At the r2SCAN level, Nb₃MgSr₄O₁₂ (Im3̄m) shows a volume of 13.0 Å³ per atom.